DFT results

formula & space group & system & functional & remark & result \\
\hline
SrHf(BO3)2 & No. 148 & electrons as charge carriers & r2SCAN with spin–orbit coupling & - & Seebeck coefficient at room temperature and a carrier concentration of 1e+18 cm⁻³ -629 μV/K; Seebeck coefficient at room temperature and a carrier concentration of 1e+19 cm⁻³ -433 μV/K; Seebeck coefficient at room temperature and a carrier concentration of 1e+20 cm⁻³ -253 μV/K; Seebeck coefficient at room temperature and a carrier concentration of 1e+21 cm⁻³ -113 μV/K \\
lead sulfate & No. 62 & electrons as charge carriers & HSE06 with spin–orbit coupling & - & Seebeck coefficient at room temperature and a carrier concentration of 1e+18 cm⁻³ -666 μV/K; Seebeck coefficient at room temperature and a carrier concentration of 1e+19 cm⁻³ -468 μV/K; Seebeck coefficient at room temperature and a carrier concentration of 1e+20 cm⁻³ -277 μV/K; Seebeck coefficient at room temperature and a carrier concentration of 1e+21 cm⁻³ -110 μV/K \\
Li5TaO5 & C2/m & electrons & r2SCAN with spin–orbit coupling & - & Seebeck coefficient at room temperature and a carrier concentration of 1e+18 cm⁻³ -658 μV/K; Seebeck coefficient at room temperature and a carrier concentration of 1e+19 cm⁻³ -460 μV/K; Seebeck coefficient at room temperature and a carrier concentration of 1e+20 cm⁻³ -266 μV/K; Seebeck coefficient at room temperature and a carrier concentration of 1e+21 cm⁻³ -90 μV/K \\
Ba2Ta6O15(TeO3)2 & No. 12 & electrons as charge carriers & HSE06 with spin–orbit coupling & - & Seebeck coefficient at room temperature and a carrier concentration of 1e+18 cm⁻³ -537 μV/K; Seebeck coefficient at room temperature and a carrier concentration of 1e+19 cm⁻³ -343 μV/K; Seebeck coefficient at room temperature and a carrier concentration of 1e+20 cm⁻³ -183 μV/K; Seebeck coefficient at room temperature and a carrier concentration of 1e+21 cm⁻³ -90 μV/K \\
sodium trichloromercurate & No. 62 & electrons as charge carriers & r2SCAN with spin–orbit coupling & - & Seebeck coefficient at room temperature and a carrier concentration of 1e+18 cm⁻³ -425 μV/K; Seebeck coefficient at room temperature and a carrier concentration of 1e+19 cm⁻³ -234 μV/K; Seebeck coefficient at room temperature and a carrier concentration of 1e+20 cm⁻³ -83 μV/K \\
zinc-blende ZnSe & F-43m & electrons & r2SCAN with spin–orbit coupling & - & Seebeck coefficient at room temperature and a carrier concentration of 1e+18 cm⁻³ -233 μV/K; Seebeck coefficient at room temperature and a carrier concentration of 1e+19 cm⁻³ -81 μV/K; Seebeck coefficient at room temperature and a carrier concentration of 1e+20 cm⁻³ -22 μV/K \\
Sr2LaGaO5 & No. 69 & electrons as charge carriers & r2SCAN with spin–orbit coupling & - & Seebeck coefficient at room temperature and a carrier concentration of 1e+18 cm⁻³ -620 μV/K; Seebeck coefficient at room temperature and a carrier concentration of 1e+19 cm⁻³ -424 μV/K; Seebeck coefficient at room temperature and a carrier concentration of 1e+20 cm⁻³ -237 μV/K; Seebeck coefficient at room temperature and a carrier concentration of 1e+21 cm⁻³ -90 μV/K \\
Ag9BS6 & No. 1 & holes in the valence band & HSE06 with spin–orbit coupling & - & Seebeck coefficient at room temperature and a carrier concentration of 1e+18 cm⁻³ 596 μV/K; Seebeck coefficient at room temperature and a carrier concentration of 1e+19 cm⁻³ 400 μV/K; Seebeck coefficient at room temperature and a carrier concentration of 1e+20 cm⁻³ 218 μV/K; Seebeck coefficient at room temperature and a carrier concentration of 1e+21 cm⁻³ 89 μV/K \\
Yb4As2O & No. 139 & holes in the valence band & r2SCAN with spin–orbit coupling & The undoped crystal's own electrons and holes change the coefficient by 10 μV/K or more up to 10²¹ per cm³ at 300 K, up to 10²¹ at 600 K and up to 10²¹ at 900 K, and the second set's often at heavier doping and lower temperature too. Those values, of which some even have their sign reversed, hang on the overlap, and on giving electrons and holes the same relaxation time. r2SCAN can close a real gap; The holes are so heavy that they may hop rather than move in bands, which the calculation assumes & Seebeck coefficient at room temperature and a carrier concentration of 1e+18 cm⁻³ -104 μV/K; Seebeck coefficient at room temperature and a carrier concentration of 1e+19 cm⁻³ -104 μV/K; Seebeck coefficient at room temperature and a carrier concentration of 1e+20 cm⁻³ -104 μV/K; Seebeck coefficient at room temperature and a carrier concentration of 1e+21 cm⁻³ -90 μV/K \\
SrAg2MgF6 & P21/c & holes & HSE06 with spin–orbit coupling & The holes are so heavy that they may hop rather than move in bands, which the calculation assumes & Seebeck coefficient at room temperature and a carrier concentration of 1e+18 cm⁻³ 785 μV/K; Seebeck coefficient at room temperature and a carrier concentration of 1e+19 cm⁻³ 586 μV/K; Seebeck coefficient at room temperature and a carrier concentration of 1e+20 cm⁻³ 388 μV/K; Seebeck coefficient at room temperature and a carrier concentration of 1e+21 cm⁻³ 193 μV/K \\
ScAlTeO6 & No. 163 & electrons as charge carriers & r2SCAN with spin–orbit coupling & - & Seebeck coefficient at room temperature and a carrier concentration of 1e+18 cm⁻³ -618 μV/K; Seebeck coefficient at room temperature and a carrier concentration of 1e+19 cm⁻³ -420 μV/K; Seebeck coefficient at room temperature and a carrier concentration of 1e+20 cm⁻³ -228 μV/K; Seebeck coefficient at room temperature and a carrier concentration of 1e+21 cm⁻³ -80 μV/K \\
barium hexafluoroplatinate & No. 166 & holes in the valence band & r2SCAN with spin–orbit coupling & The holes are so heavy that they may hop rather than move in bands, which the calculation assumes & Seebeck coefficient at room temperature and a carrier concentration of 1e+18 cm⁻³ 822 μV/K; Seebeck coefficient at room temperature and a carrier concentration of 1e+19 cm⁻³ 623 μV/K; Seebeck coefficient at room temperature and a carrier concentration of 1e+20 cm⁻³ 425 μV/K; Seebeck coefficient at room temperature and a carrier concentration of 1e+21 cm⁻³ 224 μV/K \\
silver ditungstate & No. 2 & electrons as charge carriers & r2SCAN with spin–orbit coupling & - & Seebeck coefficient at room temperature and a carrier concentration of 1e+18 cm⁻³ -638 μV/K; Seebeck coefficient at room temperature and a carrier concentration of 1e+19 cm⁻³ -439 μV/K; Seebeck coefficient at room temperature and a carrier concentration of 1e+20 cm⁻³ -243 μV/K; Seebeck coefficient at room temperature and a carrier concentration of 1e+21 cm⁻³ -67 μV/K \\
LiB2N2H11 & No. 14 & holes in the valence band & HSE06 with spin–orbit coupling & - & Seebeck coefficient at room temperature and a carrier concentration of 1e+18 cm⁻³ 735 μV/K; Seebeck coefficient at room temperature and a carrier concentration of 1e+19 cm⁻³ 536 μV/K; Seebeck coefficient at room temperature and a carrier concentration of 1e+20 cm⁻³ 340 μV/K; Seebeck coefficient at room temperature and a carrier concentration of 1e+21 cm⁻³ 160 μV/K \\
MgInGaSe4 & No. 82 & holes in the valence band & r2SCAN with spin–orbit coupling & - & Seebeck coefficient at room temperature and a carrier concentration of 1e+18 cm⁻³ 610 μV/K; Seebeck coefficient at room temperature and a carrier concentration of 1e+19 cm⁻³ 413 μV/K; Seebeck coefficient at room temperature and a carrier concentration of 1e+20 cm⁻³ 224 μV/K; Seebeck coefficient at room temperature and a carrier concentration of 1e+21 cm⁻³ 83 μV/K \\
Ag2HgGeSe3S & Cm & electrons & r2SCAN with spin–orbit coupling & The undoped crystal's own electrons and holes change the coefficient by 10 μV/K or more up to 10¹⁸ per cm³ at 600 K and up to 10¹⁹ at 900 K, and the second set's often at heavier doping and lower temperature too. Those values hang on the gap, and on giving electrons and holes the same relaxation time. r2SCAN usually makes a gap too narrow. HSE06 gives these bands a gap of 0.82 eV & Seebeck coefficient at room temperature and a carrier concentration of 1e+18 cm⁻³ -213 μV/K; Seebeck coefficient at room temperature and a carrier concentration of 1e+19 cm⁻³ -76 μV/K; Seebeck coefficient at room temperature and a carrier concentration of 1e+20 cm⁻³ -26 μV/K \\
scheelite strontium tungstate & - & holes in the valence band & HSE06 with spin–orbit coupling & - & Seebeck coefficient at room temperature and a carrier concentration of 1e+18 cm⁻³ 687 μV/K; Seebeck coefficient at room temperature and a carrier concentration of 1e+19 cm⁻³ 489 μV/K; Seebeck coefficient at room temperature and a carrier concentration of 1e+20 cm⁻³ 300 μV/K; Seebeck coefficient at room temperature and a carrier concentration of 1e+21 cm⁻³ 153 μV/K \\
RbSb2Se4 & P-1 & electrons & r2SCAN with spin–orbit coupling & The undoped crystal's own electrons and holes change the coefficient by 10 μV/K or more up to 10¹⁸ per cm³ at 900 K, and the second set's often at heavier doping and lower temperature too. Those values hang on the gap, and on giving electrons and holes the same relaxation time. r2SCAN usually makes a gap too narrow. HSE06 gives these bands a gap of 1.56 eV & Seebeck coefficient at room temperature and a carrier concentration of 1e+18 cm⁻³ -545 μV/K; Seebeck coefficient at room temperature and a carrier concentration of 1e+19 cm⁻³ -348 μV/K; Seebeck coefficient at room temperature and a carrier concentration of 1e+20 cm⁻³ -162 μV/K; Seebeck coefficient at room temperature and a carrier concentration of 1e+21 cm⁻³ -48 μV/K \\
ordered MgSe0.8S0.2 & No. 71 & electrons as charge carriers & r2SCAN with spin–orbit coupling & - & Seebeck coefficient at room temperature and a carrier concentration of 1e+18 cm⁻³ -443 μV/K; Seebeck coefficient at room temperature and a carrier concentration of 1e+19 cm⁻³ -249 μV/K; Seebeck coefficient at room temperature and a carrier concentration of 1e+20 cm⁻³ -89 μV/K; Seebeck coefficient at room temperature and a carrier concentration of 1e+21 cm⁻³ -24 μV/K \\
AuIn5S8 & No. 216 & holes in the valence band & HSE06 with spin–orbit coupling & - & Seebeck coefficient at room temperature and a carrier concentration of 1e+18 cm⁻³ 737 μV/K; Seebeck coefficient at room temperature and a carrier concentration of 1e+19 cm⁻³ 538 μV/K; Seebeck coefficient at room temperature and a carrier concentration of 1e+20 cm⁻³ 340 μV/K; Seebeck coefficient at room temperature and a carrier concentration of 1e+21 cm⁻³ 142 μV/K \\
BiSiF7 & No. 4 & electrons as charge carriers & HSE06 with spin–orbit coupling & The electrons are so heavy that they may hop rather than move in bands, which the calculation assumes & Seebeck coefficient at room temperature and a carrier concentration of 1e+18 cm⁻³ -714 μV/K; Seebeck coefficient at room temperature and a carrier concentration of 1e+19 cm⁻³ -516 μV/K; Seebeck coefficient at room temperature and a carrier concentration of 1e+20 cm⁻³ -319 μV/K; Seebeck coefficient at room temperature and a carrier concentration of 1e+21 cm⁻³ -133 μV/K \\
ordered GeTe0.5S0.5 & No. 11 & electrons as charge carriers & r2SCAN with spin–orbit coupling & The undoped crystal's own electrons and holes change the coefficient by 10 μV/K or more up to 10¹⁸ per cm³ at 600 K and up to 10¹⁹ at 900 K, and the second set's often at heavier doping and lower temperature too. Those values, of which some even have their sign reversed, hang on the gap, and on giving electrons and holes the same relaxation time. r2SCAN usually makes a gap too narrow. HSE06 gives these bands a gap of 0.83 eV & Seebeck coefficient at room temperature and a carrier concentration of 1e+18 cm⁻³ -433 μV/K; Seebeck coefficient at room temperature and a carrier concentration of 1e+19 cm⁻³ -242 μV/K; Seebeck coefficient at room temperature and a carrier concentration of 1e+20 cm⁻³ -98 μV/K; Seebeck coefficient at room temperature and a carrier concentration of 1e+21 cm⁻³ -68 μV/K \\
ZnIn2SnP4 & No. 121 & electrons as charge carriers & HSE06 with spin–orbit coupling & - & Seebeck coefficient at room temperature and a carrier concentration of 1e+18 cm⁻³ -206 μV/K; Seebeck coefficient at room temperature and a carrier concentration of 1e+19 cm⁻³ -69 μV/K; Seebeck coefficient at room temperature and a carrier concentration of 1e+20 cm⁻³ -49 μV/K \\
bridgmanite (magnesium metasilicate) & No. 62 & electrons as charge carriers & HSE06 with spin–orbit coupling & - & Seebeck coefficient at room temperature and a carrier concentration of 1e+18 cm⁻³ -386 μV/K; Seebeck coefficient at room temperature and a carrier concentration of 1e+19 cm⁻³ -196 μV/K; Seebeck coefficient at room temperature and a carrier concentration of 1e+20 cm⁻³ -60 μV/K \\
Ca4Sb2S & I-42d & holes & HSE06 with spin–orbit coupling & - & Seebeck coefficient at room temperature and a carrier concentration of 1e+18 cm⁻³ 374 μV/K; Seebeck coefficient at room temperature and a carrier concentration of 1e+19 cm⁻³ 191 μV/K; Seebeck coefficient at room temperature and a carrier concentration of 1e+20 cm⁻³ 79 μV/K; Seebeck coefficient at room temperature and a carrier concentration of 1e+21 cm⁻³ 26 μV/K \\
BaBiO2Cl & No. 63 & holes in the valence band & r2SCAN with spin–orbit coupling & - & Seebeck coefficient at room temperature and a carrier concentration of 1e+18 cm⁻³ 680 μV/K; Seebeck coefficient at room temperature and a carrier concentration of 1e+19 cm⁻³ 482 μV/K; Seebeck coefficient at room temperature and a carrier concentration of 1e+20 cm⁻³ 283 μV/K; Seebeck coefficient at room temperature and a carrier concentration of 1e+21 cm⁻³ 89 μV/K \\
Sr3Ga2N4 & No. 15 & holes in the valence band & HSE06 with spin–orbit coupling & - & Seebeck coefficient at room temperature and a carrier concentration of 1e+18 cm⁻³ 518 μV/K; Seebeck coefficient at room temperature and a carrier concentration of 1e+19 cm⁻³ 322 μV/K; Seebeck coefficient at room temperature and a carrier concentration of 1e+20 cm⁻³ 149 μV/K; Seebeck coefficient at room temperature and a carrier concentration of 1e+21 cm⁻³ 44 μV/K \\
rock-salt YN & Fm-3m & electrons & HSE06 with spin–orbit coupling & - & Seebeck coefficient at room temperature and a carrier concentration of 1e+18 cm⁻³ -442 μV/K; Seebeck coefficient at room temperature and a carrier concentration of 1e+19 cm⁻³ -248 μV/K; Seebeck coefficient at room temperature and a carrier concentration of 1e+20 cm⁻³ -89 μV/K; Seebeck coefficient at room temperature and a carrier concentration of 1e+21 cm⁻³ -22 μV/K \\
strontium amide & No. 141 & electrons as charge carriers & r2SCAN with spin–orbit coupling & - & Seebeck coefficient at room temperature and a carrier concentration of 1e+18 cm⁻³ -396 μV/K; Seebeck coefficient at room temperature and a carrier concentration of 1e+19 cm⁻³ -206 μV/K; Seebeck coefficient at room temperature and a carrier concentration of 1e+20 cm⁻³ -65 μV/K \\
LuBi3O6 & R-3 & electrons & r2SCAN with spin–orbit coupling & - & Seebeck coefficient at room temperature and a carrier concentration of 1e+18 cm⁻³ -623 μV/K; Seebeck coefficient at room temperature and a carrier concentration of 1e+19 cm⁻³ -425 μV/K; Seebeck coefficient at room temperature and a carrier concentration of 1e+20 cm⁻³ -234 μV/K; Seebeck coefficient at room temperature and a carrier concentration of 1e+21 cm⁻³ -73 μV/K \\
AgTaWO6 & No. 146 & holes in the valence band & r2SCAN with spin–orbit coupling & - & Seebeck coefficient at room temperature and a carrier concentration of 1e+18 cm⁻³ 762 μV/K; Seebeck coefficient at room temperature and a carrier concentration of 1e+19 cm⁻³ 564 μV/K; Seebeck coefficient at room temperature and a carrier concentration of 1e+20 cm⁻³ 366 μV/K; Seebeck coefficient at room temperature and a carrier concentration of 1e+21 cm⁻³ 172 μV/K \\
NbSbO4 & Pnna & electrons & r2SCAN with spin–orbit coupling & - & Seebeck coefficient at room temperature and a carrier concentration of 1e+18 cm⁻³ -631 μV/K; Seebeck coefficient at room temperature and a carrier concentration of 1e+19 cm⁻³ -433 μV/K; Seebeck coefficient at room temperature and a carrier concentration of 1e+20 cm⁻³ -239 μV/K; Seebeck coefficient at room temperature and a carrier concentration of 1e+21 cm⁻³ -73 μV/K \\